crystal; symmetry; functional; remark; result
Al1 La1 O6 Te1; P-6c2, #188; HSE06 hybrid DFT; -; total spin moment 0.00 μB per formula unit
Bi1 Co1 La3; Pnma, #62; r²SCAN+rVV10; -; magnetic moment per formula unit 0.00 μB
V2Fe; I4/mmm; v2-sregTM; -; net magnetic moment per formula unit 0.32 μB
N2 O3 Zr3; Cmcm, #63; HSE06 hybrid DFT; -; net magnetic moment 0.00 μB per formula unit
As4 Re1 Ta4; I4/m, #87; r2SCAN meta-GGA; -; magnetic moment 0.00 μB per formula unit
CuCo7V4O16; Pmm2; PBE+U; another spin order may be lower; magnetic moment 1.99 μB per formula unit
Bi2ZnTiO6; Cm; r²SCAN+rVV10; -; magnetic moment 0.00 μB per formula unit
C16H14CoN8; P21/c, #14; r²SCAN+rVV10; -; magnetic moment 3.00 μB/formula unit